First-principles data

RuPtAl2 (P4/mmm), spin-orbit: if heavy by the Boltzmann equation for a metal (on r²SCAN's electron-phonon coupling, with PBEsol's spin-orbit correction) => ρ_ph(300 K) from r2SCAN with any SOC correction 3.67 micro-ohm cm, ρ_ph(300 K) along the best-conducting direction (r2SCAN, SOC-corrected where applicable) 3.40 micro-ohm cm, maximum-to-minimum directional resistivity ratio from r2SCAN with any spin-orbit coupling correction 1.28, electronic mean free path ℓ at T = 300 K from r²SCAN, with any spin–orbit coupling correction included 63.4 nm, Drude relaxation time at 300 K 60.1 fs, r2SCAN resistivity of a square wire of width 8 nm at 300 K, including any spin-orbit correction 20.6 micro-ohm cm
CaCuBi (P6_3/mmc) by r²SCAN+rVV10 => interband part of Im ε(ω) at a photon energy of 3 eV 12, interband part of Im ε(ω) at a photon energy of 5 eV 6.3